Computed values

| compound | space group | system | functional | electronic specific-heat coefficient γ [mJ/(mol K²)] | observed |
|---|---|---|---|---|---|
| ScPd$_{4}$Au | Cmmm | - | PBEsol+DMFT | 4.824 | - |
| SrRhIrGe$_{2}$ | I$\bar{4}$m2 | under biaxial strain of +1.5% in the (110) plane, other dimensions fixed | PBEsol+DMFT | 3.155 | - |
| Fe$_{2}$Cu$_{4}$SeS$_{3}$ | Cm | - | PBEsol+DMFT | 19.68 | - |
| Y$_{3}$Ni$_{2}$ZnAl$_{3}$ | P$\bar{6}$2m | - | PBEsol+DMFT | 13.275 | - |
| Ta$_{5}$VC$_{3}$ | P3m1 | - | PBEsol+DMFT | 6.975 | - |
| HfTaMo$_{2}$C$_{4}$ | Cmmm | - | PBEsol+DMFT | 8.288 | - |
| VFeSb | P63/mmc | (11-20) surface, 6.5 Å film | PBEsol+DMFT | 24.720 | - |
| Hf3NbC4 | P4/mmm | on the lattice of Hf3ZrC4 | PBEsol+DMFT | 4.032 | - |
| CoPt$_{2}$Ni | P2/m | biaxially strained by -1.2% in the (001) plane | PBEsol+DMFT | 102.56 | - |
| Co$_{2}$Ag$_{2}$Rh$_{3}$ | Cm | - | PBEsol+DMFT | 86.73 | - |
| RuCo$_{3}$Ni$_{3}$ | I4mm | - | PBEsol+DMFT | 114.17 | - |
| rock-salt TiN | - | - | PBEsol+DMFT | 2.264 | Sommerfeld coefficient 3.3 mJ/(mol K²) (B1, low-temperature specific heat) |
| Ni$_{2}$In$_{3}$ | P$\bar{3}$m1 | - | PBEsol+DMFT | 4.925 | - |
| MnFe$_{7}$ | Fm$\bar{3}$m | cell parameters taken from MnNi$_{7}$ | PBEsol+DMFT | 87.36 | - |
| (1 0 0) Pt$_{2}$Ni surface | I4/mmm | 5.4 Å slab | PBEsol+DMFT | 29.703 | - |
| TaNbB$_{4}$ | Pmmm | superlattice with a 1 + 1 repeat | PBEsol+DMFT | 4.728 | - |